First-principles data

AuCa5Zn4 in P4/mmm by DFT-PBEsol -> conventional cell volume 234.4 Å³, number of atoms in the cell 10, volume per atom 23.44 Å³
HRbS2V2 in P4/mmm by r²SCAN+rVV10 -> conventional cell volume (6 atoms) 106.7 Å³